When zinc-blende AlAs (space group F-43m) is calculated with DFT (r2SCAN), the formation energy per atom is -0.63 eV atom⁻¹. Experimentally, it has a formation enthalpy of -116.3 kJ/mol (cubic, 298 K).